Calculated properties

[DFT-PBEsol] Mg3Zn4O7 (space group #160) (remark: doubtful): average electronic part of the relative permittivity = 4.122, n_avg (long-wavelength limit, mean over directions) = 2.030
[EV93] Mg3HgS4 (space group P-43m), +1% biaxial strain in the (110) plane: average electronic part of the relative permittivity = 4.488, n_avg (long-wavelength limit, mean over directions) = 2.118
[DFT-PBEsol] Cs3K3BrCl2I3 (space group #8): average electronic part of the relative permittivity = 2.776, n_avg (long-wavelength limit, mean over directions) = 1.666
[DFT-PBEsol] Cu4TiTeS3 (space group Cm): average electronic part of the relative permittivity = 11.34, n_avg (long-wavelength limit, mean over directions) = 3.368